Simulation summary

Q: What does PBEsol give for Mg₂Hg₂Zn₃Te₇ in R3m?
A: The frequency of the lowest Γ-point optical mode (negative values denote imaginary frequencies) is 14.26 cm-1.

Task: estimate the r²SCAN+U result for SrNiReO₆ in C2.
Answer: magnitude of the spin contribution to the nickel magnetic moment in the presence of SOC 0.97 Bohr magnetons and total spin magnetic moment with spin-orbit coupling 1.00 μB per formula unit

Q: What does r²SCAN+rVV10 shifted to the HSE06 gap give for C₈H₂₃Cl₂N₃V in Cc?
A: The photon energy hν at the 1 per micron onset of direct absorption is 5.92 eV, the computed onset–gap separation (E_onset − E_gap) is 1.67 eV, the photon energy hν at the 10 per micron onset of direct absorption is 5.99 eV, the direct contribution to the absorption coefficient at 589 nm is 0.00 per μm and the η_max of an ideal 0.5 μm thick solar cell (direct transitions only) is 0.0 %.

Q: What does r²SCAN with spin–orbit coupling give for Fe10Al6B in P-31m?
A: The total spin magnetisation (μ₀M_spin) is 1.30 T.